FeUSe3 (space group Cmcm)
functional: r2SCAN
bulk modulus: 76 GPa

AcCoSi (space group P213)
functional: r2SCAN
bulk modulus: 92 GPa

In2KO3 (space group #139)
functional: r2SCAN
bulk modulus: 77 GPa

AgSr2N (space group #63)
functional: r2SCAN
bulk modulus: 44 GPa

InMg2AgS4 (space group #31)
functional: r2SCAN
bulk modulus: 59 GPa

InZnAgLi (space group #216)
functional: HSE06
bulk modulus: 58 GPa

Ga2Mg4Ca (space group #136)
functional: r2SCAN
bulk modulus: 44 GPa

C6H20FeN14O8 (space group P-1)
functional: r2SCAN+rVV10
bulk modulus: 24 GPa

ordered In0.75Ga0.25S (space group #160)
functional: MACE-MPA-0+D3(BJ) (machine-learned potential)
bulk modulus: 22 GPa

RhPdF6 (space group #14)
functional: r2SCAN
bulk modulus: 51 GPa

Al4FeMn3 (space group #123)
functional: r2SCAN
bulk modulus: 105 GPa

ordered Al0.5Ga0.5N (space group #160), periodic 1/1 multilayer
functional: r2SCAN
bulk modulus: 205 GPa

Sn2Co2La2C (space group #12)
functional: r2SCAN
bulk modulus: 86 GPa

As2S3 (space group #12)
functional: r2SCAN+rVV10
bulk modulus: 25 GPa
expt.: As2S3 (amorphous): bulk modulus = 13 GPa (adiabatic)

In4PdSc5 (space group #123)
functional: PET-OMAD-S (machine-learned potential)
bulk modulus: 74 GPa

Al5CuPtBa (space group #44)
functional: r2SCAN
bulk modulus: 78 GPa